Calculated properties

Within PBEsol, a (101)-oriented slab of Sc<sub>2</sub>O (approximately 12 Å thick, with Ga on the outermost Sc sites) is found to have a ⟨d<sub>NN</sub>⟩ of 2.104 Å, a thickness between the outermost atoms of 10.73 Å and a nearest-neighbor distance between a substituted site and the rest of the film of 2.245 Å.
RbKSeS (P3m1) (same cell size and shape as CsKSeS) was studied in r2SCAN, where its ⟨d<sub>NN</sub>⟩ equals 2.859 Å and its mean bond length between the Rb site and its 6 nearest neighbours equals 3.656 Å.
Within r2SCAN, LaZnHfAs<sub>3</sub> (P2<sub>1</sub>/m) (ε = +2.4% along [001], all other strain components zero) is found to have a ⟨d<sub>NN</sub>⟩ of 2.659 Å, a shortest La–neighbor distance in the first coordination shell of 3.034 Å and a distance from La to its farthest first-shell neighbor of 3.324 Å.
A (010) slab of Ag<sub>2</sub>InSe<sub>2</sub>S (Cc) (slab thickness = 12.5 Å) was studied in r2SCAN, where its ⟨d<sub>NN</sub>⟩ equals 2.495 Å, its z<sub>max</sub> − z<sub>min</sub> of the slab's atomic positions equals 11.27 Å and its minimum atomic pair distance r<sub>min</sub> equals 2.415 Å.
Within HSE06, Cd2SeTe (P3m1) (+1.5% shear strain between [0001] and [11-20]) is found to have a ⟨d<sub>NN</sub>⟩ of 2.707 Å, a shortest Te–neighbor distance in the first coordination shell of 2.798 Å and a distance from Te to its farthest first-shell neighbor of 2.845 Å.
The (11-20) surface of KLuO2 (R-3m) (6.7 Å film) was studied in HSE06, where its ⟨d<sub>NN</sub>⟩ equals 2.265 Å, its z<sub>max</sub> − z<sub>min</sub> of the slab's atomic positions equals 5.619 Å and its minimum atomic pair distance r<sub>min</sub> equals 2.065 Å.
Within r2SCAN, Mo<sub>2</sub>ZrCN<sub>2</sub> (P3m1) (same cell size and shape as Hf<sub>2</sub>ZrCN<sub>2</sub>) is found to have a ⟨d<sub>NN</sub>⟩ of 2.225 Å and a mean bond length between the Mo site and its 6 nearest neighbours of 2.278 Å.
NiCoSn<sub>8</sub> (C222) (same cell size and shape as NiAuSn<sub>8</sub>) was studied in r2SCAN, where its ⟨d<sub>NN</sub>⟩ equals 2.735 Å and its mean bond length between the Co site and its 8 nearest neighbours equals 2.734 Å.
wurtzite silicon carbide (+1.5% biaxial strain parallel to (11-20), zero out-of-plane strain) was studied in r2SCAN, where its ⟨d<sub>NN</sub>⟩ equals 1.896 Å, its shortest C–neighbor distance in the first coordination shell equals 1.896 Å and its distance from C to its farthest first-shell neighbor equals 1.922 Å.
bcc molybdenum (ε = +1% along [110], all other strain components zero) was studied in r2SCAN, where its ⟨d<sub>NN</sub>⟩ equals 2.728 Å, its shortest Mo–neighbor distance in the first coordination shell equals 2.728 Å and its distance from Mo to its farthest first-shell neighbor equals 2.746 Å.
HfAu (P4/nmm) (same cell size and shape as TaAu) was studied in r2SCAN, where its ⟨d<sub>NN</sub>⟩ equals 2.876 Å and its mean bond length between the Hf site and its 12 nearest neighbours equals 2.934 Å.
Within PBEsol, a (010) slab of Fe<sub>2</sub>Pt<sub>2</sub>Pd<sub>5</sub> (C2/m) (slab thickness = 7.6 Å) is found to have a ⟨d<sub>NN</sub>⟩ of 2.608 Å, a z<sub>max</sub> − z<sub>min</sub> of the slab's atomic positions of 5.787 Å and a minimum atomic pair distance r<sub>min</sub> of 2.548 Å.
Rh<sub>3</sub>Pt<sub>3</sub>Au<sub>2</sub>Zn<sub>4</sub> (I4/mmm) (ε = -2.4% along [001], all other strain components zero) was studied in r2SCAN, where its ⟨d<sub>NN</sub>⟩ equals 2.596 Å, its shortest Rh–neighbor distance in the first coordination shell equals 2.556 Å and its distance from Rh to its farthest first-shell neighbor equals 2.976 Å.
Within PBEsol, Mg<sub>3</sub>Pb<sub>3</sub>Se<sub>5</sub>Te (P3m1) (same cell size and shape as Mg<sub>3</sub>Hg<sub>3</sub>Se<sub>5</sub>Te) is found to have a ⟨d<sub>NN</sub>⟩ of 2.624 Å and a mean bond length between the Pb site and its 4 nearest neighbours of 2.857 Å.
GeSi<sub>8</sub>C (R3m) (same cell size and shape as SnSi<sub>8</sub>C) was studied in r2SCAN, where its ⟨d<sub>NN</sub>⟩ equals 2.260 Å and its mean bond length between the Ge site and its 4 nearest neighbours equals 2.386 Å.
A (001)-oriented slab of La<sub>3</sub>Pt<sub>2</sub>Cu<sub>4</sub> (~8 Å thick ({10-11} of the parent hexagonal lattice), outermost Cu replaced by Ni) was studied in PBEsol, where its ⟨d<sub>NN</sub>⟩ equals 2.606 Å, its thickness between the outermost atoms equals 5.330 Å and its nearest-neighbor distance between a substituted site and the rest of the film equals 2.532 Å.
Within PBEsol, Hf<sub>2</sub>Pt<sub>6</sub>C (Fm-3m) (same cell size and shape as Hf<sub>2</sub>Rh<sub>6</sub>C) is found to have a ⟨d<sub>NN</sub>⟩ of 2.214 Å and a d<sub>avg</sub> (Pt site to first-shell neighbours) of 2.046 Å.
Within r2SCAN, the (11-20) surface of Sr6Rh2Ag (P-31m) (3.7 Å film) is found to have a ⟨d<sub>NN</sub>⟩ of 2.808 Å, a z<sub>max</sub> − z<sub>min</sub> of the slab's atomic positions of 1.944 Å and a minimum atomic pair distance r<sub>min</sub> of 2.716 Å.
Within PBEsol, Na2NiSnO4 (P2/m) (spins up-up-down) is found to have a ⟨d<sub>NN</sub>⟩ of 2.155 Å.
V<sub>5</sub>Pd (C2/m) (-2.25% biaxial strain parallel to (001), zero out-of-plane strain) was studied in r2SCAN, where its ⟨d<sub>NN</sub>⟩ equals 2.517 Å, its shortest Pd–neighbor distance in the first coordination shell equals 2.604 Å and its distance from Pd to its farthest first-shell neighbor equals 2.974 Å.
A (10-11) slab of NiCu<sub>2</sub> (P-3m1) (slab thickness = 10.2 Å) was studied in r2SCAN, where its ⟨d<sub>NN</sub>⟩ equals 2.459 Å, its z<sub>max</sub> − z<sub>min</sub> of the slab's atomic positions equals 8.211 Å and its minimum atomic pair distance r<sub>min</sub> equals 2.421 Å.
barium sulfide (P6<sub>3</sub>/mmc) ([0001]–[11-20] shear strain: +6.75%) was studied in HSE06, where its ⟨d<sub>NN</sub>⟩ equals 3.106 Å, its shortest S–neighbor distance in the first coordination shell equals 3.106 Å and its distance from S to its farthest first-shell neighbor equals 3.285 Å.
A (100)-oriented slab of NbNiAs (approximately 9 Å thick, with Sb on the outermost As sites) was studied in PBEsol, where its ⟨d<sub>NN</sub>⟩ equals 2.425 Å, its thickness between the outermost atoms equals 9.729 Å and its nearest-neighbor distance between a substituted site and the rest of the film equals 2.474 Å.
Within r2SCAN, TiSiC<sub>2</sub> (P-4m2) (ε = -1.5% along [110], all other strain components zero) is found to have a ⟨d<sub>NN</sub>⟩ of 1.932 Å, a shortest Ti–neighbor distance in the first coordination shell of 2.020 Å and a distance from Ti to its farthest first-shell neighbor of 2.020 Å.